Compound	Symmetry	Theory	Remark	Result
ordered AgBr0.5Cl0.5	P4/mmm	HSE06	-	computed smallest direct band-gap energy Eg,dir 4.16 eV
Tl2Pb7S10	P-3m1	r2SCAN	-	volume 27.4 Å³/atom
Cs2CuBr2Cl2	I4/mmm	r²SCAN+rVV10	the magnetic order is undecided	net magnetic moment μ 0.14 μB/atom
LiNdTeS	R-3m	r2SCAN	-	mass density 4.93 g/cc; energy relative to competing phases 56 meV atom⁻¹